DFT results

Compound	Symmetry	Functional	Result
fcc titanium	-	LDA	volume of the conventional unit cell (4 atoms) 64.47 Å³
magnesium orthogermanate	I4/mmm, #139	PBEsol	volume of the conventional unit cell 144.8 Å³; number of formula units Z 2
Mg4STe3	P-4m2, #115	PBE	volume of the conventional unit cell 249.2 Å³; number of formula units Z 1
HfTiGe2Se8	I-4, #82	PBEsol	volume of the conventional unit cell 519.0 Å³; number of formula units Z 2; volume per atom 21.62 Å³
Mg4SiGe	P4/mmm, #123	PBEsol	volume of the conventional unit cell 127.5 Å³; number of formula units Z 1
Ag4Cl3Br	I-42m, #121	r2SCAN+D3(BJ)-ATM	volume of the conventional unit cell 436.1 Å³; number of formula units Z 2
Ra2Ca2Sb2O	I4/mmm, #139	r2SCAN+rVV10	volume of the conventional unit cell (14 atoms) 441.3 Å³; volume per atom 31.52 Å³
Gd7O3N5	Cm, #8	PBE	volume of the conventional unit cell 484.8 Å³; number of atoms in the cell 30
ZrSnGeSiO8	Pm	rigid-ion Morse (force field)	volume of the conventional unit cell (12 atoms) 126.9 Å³
YCuSnS3	Ama2, #40	r2SCAN	volume of the conventional unit cell 529.6 Å³; number of atoms in the cell 24
CsBa2AgHg2Te2Se2F2	Cm, #8	r2SCAN	volume of the conventional unit cell (48 atoms) 1423 Å³
B1 lithium bromide	-	PW91	volume of the conventional unit cell 167.2 Å³; number of formula units Z 4; volume per atom 20.90 Å³
Sr2ZnPBi	P2_1/m, #11	PET-OMAD-S+D3(BJ) (machine-learned potential)	volume of the conventional unit cell (Z = 2) 283.0 Å³; volume per atom 28.30 Å³
GaAl2P2Sb	Cm, #8	r2SCAN	volume of the conventional unit cell (12 atoms) 276.7 Å³
nickel	-	PBEsol	volume of the conventional unit cell (4 atoms) 41.73 Å³
Ce3AlN	Pm-3m, #221	MACE-MPA-0 (machine-learned potential)	volume of the conventional unit cell (Z = 1) 114.9 Å³
TaCo2Zn	Fm-3m	r2SCAN	volume of the conventional unit cell (Z = 4) 205.8 Å³
SrV2PdO8	P-3, #147	PET-MAD-S 1.6 (machine-learned potential)	volume of the conventional unit cell (12 atoms) 161.7 Å³; volume per atom 13.48 Å³
tetragonal strontium titanate	-	PBE	volume of the conventional unit cell (20 atoms) 243.6 Å³; volume per atom 12.18 Å³
NaLiSe2	P3m1, #156	PET-OMAD-S+D3(BJ) (machine-learned potential)	volume of the conventional unit cell 328.1 Å³; number of formula units Z 4
Co4CuAl3	R-3m, #166	SevenNet-l3i5 (machine-learned potential)	volume of the conventional unit cell (hexagonal axes, Z = 3) 274.3 Å³
Sr3Ti2CrO9	Cmmm, #65	PBE+U	volume of the conventional unit cell 363.0 Å³; number of atoms in the cell 30; volume per atom 12.10 Å³
Al2NP	Pmm2	MACE-MPA-0 (machine-learned potential)	volume of the conventional unit cell (12 atoms) 177.7 Å³; volume per atom 14.81 Å³
YTaO4	P-4m2	PBE	volume of the conventional unit cell (Z = 1) 70.05 Å³; volume per atom 11.67 Å³